Calculated properties

At the r²SCAN+U level, FeCr(BO3)2 in P21/c shows an E_f of -2.37 eV/atom.